First-principles data

r2SCAN meta-GGA run on La2IrSn3 (No. 8) finished: elastic modulus c46 = -11.3 GPa
r2SCAN meta-GGA run on Sr(IO3)2 (No. 2) finished: elastic modulus c45 = -2.6 GPa, elastic modulus c46 = -1.0 GPa, elastic modulus c56 = 0.6 GPa